Calculated properties

HSE06 run on α-quartz SiO₂ [P3₂21], Mg at the Si position complexed with the F interstitial (remark: Mg_Si–F_i(+2) can rearrange into a lower defect; the host may rearrange around Mg_Si–F_i(+2); Mg_Si–F_i can rearrange into a lower defect; the host may rearrange around Mg_Si(+1); a lower state of Mg_Si(+1) may be missing; F_i(+1) can rearrange into a lower defect; F_i can rearrange into a lower defect) finished: binding energy E_b (E_F at the VBM, positive if bound) = 1.22 eV
r2SCAN run on monoclinic HfO2 [P21/c], Ba on Hf's site next to La on Hf's site (remark: the host may rearrange around Ba_Hf–La_Hf(-1); the host may rearrange around Ba_Hf(0)) finished: binding energy E_b ((Ba_Hf-La_Hf) (q = -1) formed from Ba_Hf (q = 0) + La_Hf (q = -1), positive if bound) = 0.27 eV